C9H17NO6 (No. 4) by r2SCAN+rVV10 => bulk over shear modulus 2.50, longitudinal sound speed 4.64 km/s, transverse sound speed 2.37 km/s, mean sound speed 2.65 km/s, Debye temperature 401 K, minimum lattice thermal conductivity 1.3 W/(m K)